First-principles data

Crystal  Symmetry  Method  Result
AlSnO₂  P2₁/c  r2SCAN+rVV10  volume of the unit cell 220.3 Å³; number of formula units Z 4
C6H6N2O5  P21/c  CHGNet 0.3.0+D3(BJ) (machine-learned potential)  volume of the unit cell 728.4 Å³; number of atoms in the cell 76; volume per atom 9.584 Å³
Li₂ZnHfO₄  I4̄  HSE06  volume of the unit cell (Z = 2) 192.0 Å³
cubic Mg₂Si  -  r2SCAN+D4  volume of the unit cell (Z = 4) 252.1 Å³; volume per atom 21.01 Å³
LiScSe₂  R3̄m  r2SCAN  volume of the unit cell (hexagonal axes, 12 atoms) 247.6 Å³
Sr₂HfSnO₆  C2/m  r2SCAN  volume of the unit cell 269.1 Å³; number of formula units Z 2
K₂LiScBr₆  P4/mbm  r2SCAN  volume of the unit cell (Z = 2) 606.5 Å³; volume per atom 30.33 Å³
Ga₄B₃P₇  Cm  PBE  volume of the unit cell (Z = 2) 461.1 Å³
ZrSn3SSe7  P3m1  optB88-vdW  volume of the unit cell (12 atoms) 319.0 Å³; volume per atom 26.59 Å³
ScHf  P4/nmm  r2SCAN+D4  volume of the unit cell (Z = 2) 93.36 Å³; volume per atom 23.34 Å³
Au₃CuIn₂  P3m1  PBEsol  volume of the unit cell (6 atoms) 108.7 Å³; volume per atom 18.11 Å³
δ′-NbN  P63/mmc  SCAN  volume of the unit cell 42.40 Å³; number of atoms in the cell 4; volume per atom 10.60 Å³
rocksalt NbC  -  PW91  volume of the unit cell 89.85 Å³; number of formula units Z 4
CaCu₂O₃  Cmmm  PBEsol  volume of the unit cell 140.5 Å³; number of atoms in the cell 12
hexagonal ZnTe  P6₃mc  LDA  volume of the unit cell (4 atoms) 106.6 Å³; volume per atom 26.64 Å³
GdCoB₄  Pbam  PBE+U  volume of the unit cell 232.8 Å³; number of atoms in the cell 24
Li₅BiS₄  Immm  HSE06  volume of the unit cell 378.8 Å³; number of formula units Z 2; volume per atom 18.94 Å³
Ni2NbAl  Fm-3m  MACE-MPA-0 (a learned potential that was trained on PBE), at its own relaxed structure and not DFT's  volume of the unit cell 215.7 Å³; number of formula units Z 4
Hg₂Mg₂S₃Se  P3m1  r2SCAN  volume of the unit cell 201.9 Å³; number of formula units Z 1
MnCo₄Ni₂  Cm  PBEsol  volume of the unit cell 144.0 Å³; number of atoms in the cell 14; volume per atom 10.29 Å³
VPt₄Si₅  P3m1  PBEsol  volume of the unit cell (10 atoms) 159.4 Å³
BaZn  Pm3̄m  revPBE+D3(BJ)  volume of the unit cell (Z = 1) 65.54 Å³
CuAsSe₂  I4̄2d  PBEsol  volume of the unit cell (16 atoms) 381.6 Å³
LiH₂PO₃S  Cm  r2SCAN  volume of the unit cell 187.2 Å³; number of formula units Z 2
CuAu-ordered InGaP₂  P4̄m2  SevenNet-l3i5 (machine-learned potential)  volume of the unit cell 94.15 Å³; number of formula units Z 1; volume per atom 23.54 Å³
PbZnSeTe  R3m  rVV10  volume of the unit cell (hexagonal axes) 397.5 Å³; number of formula units Z 3; volume per atom 33.13 Å³
Zr₂CuGa₃  Cm  r2SCAN  volume of the unit cell (Z = 2) 201.7 Å³
ordered In₀.₂₅Ga₀.₂₅Al₀.₅P₀.₅Sb₀.₅  P2  r2SCAN  volume of the unit cell (8 atoms) 206.9 Å³
TiNbMoGe  P4mm  PBEsol  volume of the unit cell 62.84 Å³; number of atoms in the cell 4
Rh₆AgAuZn₄  I4/mmm  PET-OMat-S (machine-learned potential)  volume of the unit cell (Z = 2) 349.7 Å³; volume per atom 14.57 Å³
ErP  P6₃/mmc  PET-OMat-S (machine-learned potential)  volume of the unit cell 91.81 Å³; number of atoms in the cell 4; volume per atom 22.95 Å³
trirutile-type Li₂TiF₆  -  LDA  volume of the unit cell (Z = 2) 179.7 Å³